DFT results

crystal & space group & case & theory & calculated largest gap near E_F [eV] & calculated HOMO-LUMO gap [eV] \\
\hline
ordered In0.625Ga0.375P & No. 1 & tin substitutional on indium (Sn(In)) (site 1 of 5), 1 out of 10 & HSE06 & 1.459 & 0.000 \\